With r²SCAN, we obtain for Ca2AgNiN2 [Pmmm, No. 47] a volume of 16.0 Å³ per atom.